{"compound": "CaRhF₆", "space_group": "No. 149", "method": "r²SCAN", "electron mass (in the ab plane) [m_e]": 21}